crystal & space group & functional & result \\
\hline
Ba₂PdPt₄Ge₃ & P-4m2, tetragonal & r2SCAN meta-GGA & energy above hull 91 meV/atom; cohesive energy 4.97 eV/atom; states at Fermi level 0.51 per eV per atom; unenhanced Sommerfeld coefficient 12.0 mJ/(mol K²); density 10.97 g/cm³; formation energy with spin-orbit coupling -0.691 eV/atom \\
Sc₄Pd₃Zn₂ & C2/m, monoclinic & r2SCAN meta-GGA & energy above hull 93 meV/atom; cohesive energy 4.14 eV/atom; states at Fermi level 0.56 per eV per atom; unenhanced Sommerfeld coefficient 11.97 mJ/(mol K²); density 6.51 g/cm³ \\